{"compound": "monoclinic silver indium aluminum selenide (AgInAl₄Se₈)", "space_group": "#5", "method": "r2SCAN+rVV10", "C11 [GPa]": 69.9, "C12 [GPa]": 35.7, "C13 [GPa]": 16.7, "C22 [GPa]": 56.8, "C23 [GPa]": 34.6, "C33 [GPa]": 69.7}
{"compound": "rhombohedral palladium hydride (PdH)", "space_group": "#160", "system": "spin-orbit: if heavy", "method": "anisotropic Eliashberg theory in r2SCAN", "anisotropic Eliashberg Tc (r2SCAN, with any spin-orbit correction) [K]": 2.1}